Compound  Symmetry  Case  Theory  Result
tetragonal In₂AlP₃  #119  Ca atom occupying an In lattice site (Ca_In)  the study of a defect (r2SCAN, against HSE06's band edges, with one trapped carrier's self-interaction removed)  ΔE_f of the defect at midgap under optimal growth conditions for its formation 1.51 eV; defect formation energy at mid-gap on the lowest-energy site under the most favorable growth conditions 1.51 eV
In2Si2O7  C2/m  interstitial Al  the study of a defect (r2SCAN, against HSE06's band edges)  ΔE_f of the defect at midgap under optimal growth conditions for its formation 1.10 eV; ΔE_f of the interstitial (E_F at mid-gap, μ of the pure element) -2.45 eV
tetragonal Tl₂HgSiSe₄  #121  As atom occupying a Se lattice site (As_Se)  the study of a defect (r2SCAN+rVV10, against HSE06's band edges, with one trapped carrier's self-interaction removed)  ΔE_f of the defect at midgap under optimal growth conditions for its formation 0.79 eV
wurtzite InP  -  Cu atom occupying an In lattice site (Cu_In)  the study of a defect (r2SCAN, against HSE06's band edges)  ΔE_f of the defect at midgap under optimal growth conditions for its formation 1.49 eV
rhombohedral Li₂Sn₂Te₃  #166  H interstitial (Hᵢ)  the study of a defect (r2SCAN, against HSE06's band edges)  ΔE_f of the defect at midgap under optimal growth conditions for its formation 1.73 eV
Cu2ZnSiTeS3  Cm  Ni on Cu's site  the study of a defect (r2SCAN, against HSE06's band edges)  ΔE_f of the defect at midgap under optimal growth conditions for its formation 1.09 eV
rhombohedral PbSnTe₂  #166  Li interstitial (Liᵢ)  the study of a defect (r2SCAN+rVV10, against HSE06's band edges)  ΔE_f of the defect at midgap under optimal growth conditions for its formation 0.78 eV; ΔE_f of the interstitial (E_F at mid-gap, μ of the pure element) -0.71 eV